{"compound": "PbP2O6F2", "space_group": "P-3", "method": "SevenNet-0+D3(BJ) (machine-learned potential)", "remark": "doubtful: it relaxed to a cell whose proportions differ from the given one's by over 8%", "elastic constant C44 [GPa]": 6.40, "Poisson's ratio (Hill average)": 0.165}
{"compound": "BaCa3Mg4Bi4H4", "space_group": "I4mm", "method": "DFT-PBEsol", "elastic constant C44 [GPa]": 27.30, "Poisson's ratio (Hill average)": 0.229, "longitudinal speed of sound in a polycrystal [km/s]": 3.592, "transverse speed of sound in a polycrystal [km/s]": 2.129, "elastic Debye temperature [K]": 249.2}
{"compound": "In4NAs2P", "space_group": "P3m1", "method": "DFT-PBEsol", "elastic constant C44 [GPa]": 23.05, "Poisson's ratio (Hill average)": 0.328, "Vickers hardness (empirical estimate) [GPa]": 3.910, "longitudinal speed of sound in a polycrystal [km/s]": 4.231, "transverse speed of sound in a polycrystal [km/s]": 2.142, "elastic Debye temperature [K]": 247.7}
{"compound": "NiCu2Sn4", "space_group": "R-3m", "method": "MACE-MPA-0 (machine-learned potential)", "elastic constant C44 [GPa]": 32.92, "Poisson's ratio (Hill average)": 0.332, "longitudinal speed of sound in a polycrystal [km/s]": 3.718, "transverse speed of sound in a polycrystal [km/s]": 1.865, "elastic Debye temperature [K]": 228.9}
{"compound": "cristobalite-type BPO4", "space_group": "I-4", "system": "at 4 GPa", "method": "PET-OMAD-S (machine-learned potential)", "elastic constant C44 [GPa]": 74.84, "Poisson's ratio (Hill average)": 0.152, "longitudinal speed of sound in a polycrystal [km/s]": 7.217, "transverse speed of sound in a polycrystal [km/s]": 4.622, "elastic Debye temperature [K]": 702.1}
{"compound": "RbNaAg2Se2", "space_group": "P-3m1", "method": "PET-OMAD-S (machine-learned potential)", "elastic constant C44 [GPa]": 14.05, "Poisson's ratio (Hill average)": 0.282, "longitudinal speed of sound in a polycrystal [km/s]": 3.200, "transverse speed of sound in a polycrystal [km/s]": 1.762, "elastic Debye temperature [K]": 200.4}
{"compound": "Rh5Ni", "space_group": "P4/mmm", "method": "MACE-MPA-0 (machine-learned potential)", "elastic constant C44 [GPa]": 163.8, "Poisson's ratio (Hill average)": 0.291, "longitudinal speed of sound in a polycrystal [km/s]": 6.186, "transverse speed of sound in a polycrystal [km/s]": 3.358, "elastic Debye temperature [K]": 466.0}
{"compound": "Ti2CoAl2", "space_group": "R3m", "method": "EAM (force field)", "elastic constant C44 [GPa]": 26.44, "Poisson's ratio (Hill average)": 0.337, "longitudinal speed of sound in a polycrystal [km/s]": 5.575, "transverse speed of sound in a polycrystal [km/s]": 2.765, "elastic Debye temperature [K]": 366.2}
{"compound": "LaZr2Ni", "space_group": "P4/mmm", "method": "PET-OMat-S (machine-learned potential)", "elastic constant C44 [GPa]": 20.51, "Poisson's ratio (Hill average)": 0.348, "longitudinal speed of sound in a polycrystal [km/s]": 3.632, "transverse speed of sound in a polycrystal [km/s]": 1.754, "elastic Debye temperature [K]": 209.3}
{"compound": "InGa3AlAs5", "space_group": "R3m", "method": "SevenNet-l3i5 (machine-learned potential)", "elastic constant C44 [GPa]": 25.05, "Poisson's ratio (Hill average)": 0.289, "Vickers hardness (empirical estimate) [GPa]": 4.224, "longitudinal speed of sound in a polycrystal [km/s]": 4.420, "transverse speed of sound in a polycrystal [km/s]": 2.406, "elastic Debye temperature [K]": 273.5}
{"compound": "HgZnSeTe", "space_group": "P3m1", "method": "SevenNet-0 (machine-learned potential)", "elastic constant C44 [GPa]": 10.70, "Poisson's ratio (Hill average)": 0.372, "longitudinal speed of sound in a polycrystal [km/s]": 2.946, "transverse speed of sound in a polycrystal [km/s]": 1.329, "elastic Debye temperature [K]": 143.5}
{"compound": "RuCo2NiSi8", "space_group": "P4/mmm", "method": "DFT-PBEsol", "elastic constant C44 [GPa]": 68.24, "Poisson's ratio (Hill average)": 0.394, "longitudinal speed of sound in a polycrystal [km/s]": 6.773, "transverse speed of sound in a polycrystal [km/s]": 2.833, "elastic Debye temperature [K]": 404.0}
{"compound": "CaLaRu2Sn2", "space_group": "P4mm", "method": "MACE-MPA-0 (machine-learned potential)", "elastic constant C44 [GPa]": 20.97, "Poisson's ratio (Hill average)": 0.288, "longitudinal speed of sound in a polycrystal [km/s]": 3.778, "transverse speed of sound in a polycrystal [km/s]": 2.060, "elastic Debye temperature [K]": 233.9}
{"compound": "Ti2SbBi", "space_group": "R-3m", "method": "PET-OMat-S (machine-learned potential)", "elastic constant C44 [GPa]": 41.11, "Poisson's ratio (Hill average)": 0.354, "longitudinal speed of sound in a polycrystal [km/s]": 3.745, "transverse speed of sound in a polycrystal [km/s]": 1.779, "elastic Debye temperature [K]": 209.2}
{"compound": "LiRuCl6", "space_group": "R-3", "method": "DFT-HSE06", "remark": "not the ground state", "elastic constant C44 [GPa]": 6.29, "largest spin moment on one atom [μB]": 1.991, "Poisson's ratio (Hill average)": 0.273, "longitudinal speed of sound in a polycrystal [km/s]": 2.841, "transverse speed of sound in a polycrystal [km/s]": 1.587, "elastic Debye temperature [K]": 183.2}
{"compound": "Cr2Pd2C", "space_group": "R-3m", "method": "MACE-MPA-0 (machine-learned potential)", "elastic constant C44 [GPa]": 58.79, "Poisson's ratio (Hill average)": 0.316, "longitudinal speed of sound in a polycrystal [km/s]": 5.278, "transverse speed of sound in a polycrystal [km/s]": 2.736, "elastic Debye temperature [K]": 397.4}
{"compound": "LiAgAl2Se4", "space_group": "I-42m", "method": "PET-MAD-S 1.6 (machine-learned potential)", "elastic constant C44 [GPa]": 21.82, "Poisson's ratio (Hill average)": 0.314, "longitudinal speed of sound in a polycrystal [km/s]": 4.200, "transverse speed of sound in a polycrystal [km/s]": 2.186, "elastic Debye temperature [K]": 253.5}
{"compound": "SrCd2Sb2", "space_group": "P-3m1", "system": "same cell size and shape as SrCd2As2", "method": "MACE-MPA-0 (machine-learned potential)", "elastic constant C44 [GPa]": 15.03, "Poisson's ratio (Hill average)": 0.391, "longitudinal speed of sound in a polycrystal [km/s]": 3.826, "transverse speed of sound in a polycrystal [km/s]": 1.621, "elastic Debye temperature [K]": 183.1}
{"compound": "Li2TlAsI6", "space_group": "R-3", "method": "MACE-MPA-0 (machine-learned potential)", "elastic constant C44 [GPa]": 4.44, "Poisson's ratio (Hill average)": 0.263, "longitudinal speed of sound in a polycrystal [km/s]": 2.037, "transverse speed of sound in a polycrystal [km/s]": 1.155, "elastic Debye temperature [K]": 112.1}
{"compound": "RuRh3", "space_group": "P4/mmm", "measured": "Rh0.75Ru0.25 (alloy, Fm-3m): Debye temperature = 396.9 K (calorimetric, from 1.4 to 4.2 K data, low-temperature specific heat)", "method": "PET-OMat-S (machine-learned potential)", "elastic constant C44 [GPa]": 187.4, "Poisson's ratio (Hill average)": 0.250, "longitudinal speed of sound in a polycrystal [km/s]": 6.191, "transverse speed of sound in a polycrystal [km/s]": 3.576, "elastic Debye temperature [K]": 490.8}
{"compound": "Zr4W", "space_group": "I4/m", "method": "PET-OMat-S (machine-learned potential)", "elastic constant C44 [GPa]": 19.66, "Poisson's ratio (Hill average)": 0.375, "longitudinal speed of sound in a polycrystal [km/s]": 3.767, "transverse speed of sound in a polycrystal [km/s]": 1.685, "elastic Debye temperature [K]": 203.0}
{"compound": "MnFe2Zn4", "space_group": "R-3m", "method": "MACE-MPA-0 (machine-learned potential)", "elastic constant C44 [GPa]": 35.99, "Poisson's ratio (Hill average)": 0.369, "longitudinal speed of sound in a polycrystal [km/s]": 4.177, "transverse speed of sound in a polycrystal [km/s]": 1.905, "elastic Debye temperature [K]": 272.1}
{"compound": "La2AgSi", "space_group": "Fm-3m", "method": "DFT-PBEsol", "elastic constant C44 [GPa]": 27.25, "Poisson's ratio (Hill average)": 0.359, "longitudinal speed of sound in a polycrystal [km/s]": 3.665, "transverse speed of sound in a polycrystal [km/s]": 1.718, "elastic Debye temperature [K]": 195.8}
{"compound": "In6MoO12", "space_group": "R-3", "method": "PET-OMat-S (machine-learned potential)", "elastic constant C44 [GPa]": 68.69, "Poisson's ratio (Hill average)": 0.321, "longitudinal speed of sound in a polycrystal [km/s]": 5.811, "transverse speed of sound in a polycrystal [km/s]": 2.982, "elastic Debye temperature [K]": 425.4}